According to rVV10, LiReCl6 (C2/m) has a lowest zone-centre optic mode frequency (negative when imaginary) of 65.24 cm-1.
At the MACE-MPA-0 (machine-learned potential) level, rock-salt ZrN (Fm-3m) (+6.75% [001]/[110] shear strain) shows a lowest zone-centre optic mode frequency (negative when imaginary) of 404.3 cm-1.
According to r²SCAN, ScZrRuCo (P4mm) ((100) plane strained biaxially by +1.2%) has a lowest zone-centre optic mode frequency (negative when imaginary) of 118.2 cm-1.
According to r²SCAN, LiIn2SbTe2 (I-4m2) ((110) plane strained biaxially by -1.5%) has a lowest zone-centre optic mode frequency (negative when imaginary) of 38.49 cm-1.
According to MACE-MPA-0 (machine-learned potential), RbKZnO2 (I4mm) has a lowest zone-centre optic mode frequency (negative when imaginary) of 67.10 cm-1.
According to HSE, Sr4Au4As3P (Imm2) ((001) plane strained biaxially by -1%) has a lowest zone-centre optic mode frequency (negative when imaginary) of 25.93 cm-1.
According to GGA-PBEsol, CrTi3C2N2 (P3m1) has a lowest zone-centre optic mode frequency (negative when imaginary) of 109.2 cm-1.
According to PET-OMat-S (machine-learned potential), ZrTaV2Ge2 (P4mm) has a lowest zone-centre optic mode frequency (negative when imaginary) of 100.1 cm-1.
According to GGA-PBEsol, Cd6ZnS7 (R3m) has a lowest zone-centre optic mode frequency (negative when imaginary) of 23.23 cm-1.
According to PET-MAD-S 1.6 (machine-learned potential), CaAg2Se2 (P-3m1) has a lowest zone-centre optic mode frequency (negative when imaginary) of 63.80 cm-1.
At the r2SCAN+D4 level, NaAlS2 (R-3m) (on the lattice of AgAlS2) shows a lowest zone-centre optic mode frequency (negative when imaginary) of -160.1 cm-1, an average high-frequency dielectric constant of 4.761, a long-wavelength refractive index n∞ averaged over polarisation directions of 2.182 and an optical birefringence (extraordinary minus ordinary) of -0.192.
At the HSE level, Ta3CuZn2 (P4/mmm) shows a lowest zone-centre optic mode frequency (negative when imaginary) of 77.82 cm-1.
At the r²SCAN level, Lu2Ni2Al (Immm) shows a lowest zone-centre optic mode frequency (negative when imaginary) of 106.5 cm-1.
According to r2SCAN+D3(BJ)-ATM, BaHfSb2O8 (P-3m1) has a lowest zone-centre optic mode frequency (negative when imaginary) of -59.40 cm-1, an average high-frequency dielectric constant of 3.309, a long-wavelength refractive index n∞ averaged over polarisation directions of 1.819 and an optical birefringence (extraordinary minus ordinary) of -0.025.
At the GGA-PBEsol level, Al2BP3 (I-4m2) shows a lowest zone-centre optic mode frequency (negative when imaginary) of 117.5 cm-1, a direction-averaged lattice contribution to the thermal conductivity at 300 K of 43.43 W/(m·K), a 300 K lattice thermal conductivity (LTC) transverse to the c axis of 48.09 W/(m·K) and an orientation-averaged phonon thermal conductivity at 300 K for isotopically pure material of 43.75 W/(m·K).
At the HSE level, In2Si2S3O3 (P1) (uniaxial strain ε = -2% along [001]) shows a lowest zone-centre optic mode frequency (negative when imaginary) of 58.37 cm-1.